First-principles data

* PbAgCsF6 (space group P312): r²SCAN CBM effective mass 1.10 m₀
* ordered K2Na0.5Li0.5BP2 (space group Cm): PBEsol CBM effective mass 0.92 m₀